Calculated properties

HSE06 predicts that Ba(NH3)2Se2 in P-1 has a calculated E<sub>g</sub> of 2.42 eV.
HSE06 predicts that Cs2SiH5F in I4mm has a calculated E<sub>g</sub> of 4.00 eV.
vdW-DF-C09 predicts that VIr<sub>4</sub>Si<sub>5</sub> in P3m1, No. 156 has a calculated E<sub>g</sub> of 0.00 eV.
HSE06 gives Cu<sub>2</sub>Si in Fm-3m, No. 225 a calculated E<sub>g</sub> of 0.00 eV.
r²SCAN+rVV10 predicts that Ba2BiInTe5 in Cmc21 has a calculated E<sub>g</sub> of 1.11 eV.
r²SCAN+U predicts that TiNbO<sub>4</sub> in I4<sub>1</sub>md, No. 109 has a calculated E<sub>g</sub> of 0.74 eV.
HSE06 predicts that Au6GaBi in P4/mmm has a calculated E<sub>g</sub> of 0.00 eV.
HSE06 gives Ag<sub>3</sub>Sc<sub>3</sub>HfS<sub>8</sub> in C2/m, No. 12 a calculated E<sub>g</sub> of 2.04 eV.